Calculations on La3RhPt (P21/m, No. 11) with r2SCAN yield an electrons per atom (filled shells, La 5d) of 2.1, a band centre from the Fermi level (filled shells, La 5d) of -2.10 eV, an electrons per atom (filled shells, La 4f) of 0.2, a band centre from the Fermi level (filled shells, La 4f) of -2.26 eV, an electrons per atom (filled shells, Rh 4d) of 8.3 and a band centre from the Fermi level (filled shells, Rh 4d) of -2.71 eV.

Calculations on Hf2BN (Cmcm, No. 63) with r2SCAN yield an electrons per atom (filled shells, Hf 5d) of 2.7, a band centre from the Fermi level (filled shells, Hf 5d) of -3.68 eV, an electrons per atom (filled shells, B 2p) of 2.5, a band centre from the Fermi level (filled shells, B 2p) of -4.09 eV, an electrons per atom (filled shells, N 2p) of 4.1 and a band centre from the Fermi level (filled shells, N 2p) of -5.89 eV.

Calculations on Y2Cu3 (Cmcm, No. 63) with r2SCAN yield an electrons per atom (filled shells, Y 4d) of 2.2, a band centre from the Fermi level (filled shells, Y 4d) of -2.09 eV, an electrons per atom (filled shells, Cu 3d) of 9.7 and a band centre from the Fermi level (filled shells, Cu 3d) of -3.32 eV.

Calculations on CuZn2GaS4 (I-42m, No. 121) with r2SCAN yield an electrons per atom (filled shells, Cu 3d) of 9.8, a band centre from the valence band top (filled shells, Cu 3d) of -1.31 eV, an electrons per atom (filled shells, Zn 3d) of 10, a band centre from the valence band top (filled shells, Zn 3d) of -7.02 eV, an electrons per atom (filled shells, Ga 4s) of 1.0 and a band centre from the valence band top (filled shells, Ga 4s) of -8.69 eV.